First-principles data

Compound & Symmetry & Theory & Curie Weiss temperature [K] \\
\hline
monoclinic KCr$_{3}$O$_{8}$ & C2/m, no. 12 & r²SCAN+U & -8.7 \\